Simulation summary

crystal  symmetry  case  method  remark  result
PtBi5  Cm, No. 8  -  r²SCAN+rVV10  -  average Bader volume of Pt 24.1 Å³; average Bader volume of Bi 30.5 Å³
SrB2PtO6  R-3  Ga substituting for B, 1 in 8  WC  doubtful: it includes the strain energy of another functional's geometry  ΔE_sub 2.50 eV
Ni5RuZn6  Cmmm  -  DFT (r2SCAN)  -  ħω_p (intraband, unscreened) 4.48 eV; unscreened plasma energy (minimum over polarisation directions) 4.23 eV; energy of the lowest plasmon mode 14.25 eV; negative of the ratio of the real to the imaginary part of the permittivity at 633 nm 0.29; solar absorptance of an opaque sample 40 %; visible light transmittance of a 10 nm film 27 %
Fe2Pt8Zn  C2/m, No. 12  -  DFT (r2SCAN)  -  magnetization 0.63 T; spin polarization at the Fermi level -28 %
MoSeS on Bi2Te3  -  -  r²SCAN+rVV10  -  adhesion energy 15.41 meV/Å^2; interlayer distance 3.476 Å; interfacial dipole 0.097 eV
TlIn3Te3  Pnnm, No. 58  -  hybrid DFT (HSE06)  -  calculated band gap Eg 0.81 eV
Ga4Sn  C2/m, No. 12  -  DFT (r2SCAN)  -  stiffness coefficient c46 -0.7 GPa
TiVO3  R-3, No. 148  at 600 K  r²SCAN+U  -  median mean free path (MFP) of heat-conducting phonons 24 nm; median velocity of the phonons responsible for heat conduction 4.1 km s⁻¹; median τ of heat-carrying phonons 4.7 ps
a-B14.6Si13.8Al13.3O36.2N22.2  -  -  r²SCAN+rVV10  a learned potential made the glass  longitudinal sound speed cL 7.51 km s⁻¹; transverse acoustic velocity 4.21 km s⁻¹
Rb2CePuSe4  P2/m, No. 10  -  hybrid DFT (HSE06)  -  calculated minimum direct energy gap 2.26 eV
YNiGa2  Cmcm, No. 63  -  DFT (r2SCAN)  -  CIELAB lightness 77; a* coordinate in CIELAB color space 4; CIE b* 6; chroma in the CIE L*a*b* colour space 7
PbGe3  R3m, No. 160  on the lattice of SnGe3  HISS  -  DOS within ~0.2 eV of EF 0.036 states/eV per atom